With r2SCAN, we obtain for orthorhombic BaMg5Pd2 in No. 71 a volume of the conventional unit cell (Z = 2) of 382.6 Å³.
Calculations on CdGa2SnN4 in I-42m with r2SCAN yield a cell volume of 213.0 Å³, a number of formula units Z of 2 and a volume per atom of 13.31 Å³.
With r2SCAN, we obtain for CsKCd2As2 in P4mm a volume of the conventional unit cell of 183.0 Å³, a number of formula units Z of 1 and a volume per atom of 30.50 Å³.
With r²SCAN+rVV10, we obtain for trigonal Ga6Se7 in No. 156 a unit cell volume of 313.4 Å³, a number of formula units Z of 1 and a volume per atom of 24.11 Å³.
Calculations on rhombohedral HgPbSSe in No. 160 with PET-MAD-S 1.6 (machine-learned potential) yield a unit-cell volume (hexagonal axes) of 301.9 Å³ and a number of formula units Z of 3.
With PBE, we obtain for orthorhombic Co2RuPdSi8 in No. 25 a volume of the unit cell of 170.5 Å³ and a number of formula units Z of 1.
With r²SCAN+U, we obtain for orthorhombic FeSb(P2O7)2 in No. 33 a unit cell volume (80 atoms) of 992.8 Å³.
With r2SCAN, we obtain for orthorhombic YbAlB4 in No. 65 a volume of the unit cell (Z = 4) of 237.6 Å³ and a volume per atom of 9.900 Å³.
With PET-MAD-S 1.6 (machine-learned potential), we obtain for monoclinic Au2HgSnS3Te in No. 8 a cell volume (Z = 2) of 429.0 Å³ and a volume per atom of 26.81 Å³.
Calculations on trigonal ScHf3C2S2 in No. 156 with PBEsol yield a cell volume of 116.5 Å³ and a number of formula units Z of 1.
With r2SCAN, we obtain for BaSc2Sn3 in C2/m a unit cell volume of 4356 Å³, a number of formula units Z of 24 and a volume per atom of 30.25 Å³.
Calculations on wurtzite ZnTe in P63mc with PBE yield a unit cell volume (Z = 2) of 121.2 Å³.
Calculations on Cs2LaAcO4 in P2/m with r2SCAN yield a unit-cell volume (8 atoms) of 176.5 Å³ and a volume per atom of 22.06 Å³.
Calculations on CaCu5-type YNi5 with PBEsol yield a unit cell volume of 78.13 Å³ and a number of atoms in the cell of 6.
With r2SCAN, we obtain for trigonal Bi2SbTe2S in No. 164 a unit-cell volume of 177.8 Å³, a number of atoms in the cell of 6 and a volume per atom of 29.63 Å³.
With rVV10, we obtain for Ta4ReTe10 in Cm a unit-cell volume (30 atoms) of 830.4 Å³.